PBEsol run on LaRhGe (P63/mmc) finished: density of states within about 0.2 eV of the Fermi level = 0.904 states/eV per atom
HSE06 run on TiRh8(110) surface (I4/mmm, tetragonal), d_slab = 17.1 Å finished: density of states within about 0.2 eV of the Fermi level = 0.795 states/eV per atom
SOGGA run on Sc2IrRuCo4C2 (I4/mmm, tetragonal) finished: density of states within about 0.2 eV of the Fermi level = 0.553 states/eV per atom, spin polarisation near the Fermi level = -45.48 %, largest spin moment on one atom = 0.304 μB
v2-sregTM run on LiTiPb2O6 (I4/m) finished: density of states within about 0.2 eV of the Fermi level = 0.305 states/eV per atom